[r²SCAN] CaCuAu4 (C2/m, monoclinic): CIELAB lightness L* = 81, color coordinate a* = 2, CIE b* = 8, CIELAB chroma = 8
[SG4] AgBSSe (I212121, orthorhombic) (remark: doubtful: it includes the strain energy of another functional's geometry): formation energy per atom = -0.15 eV atom⁻¹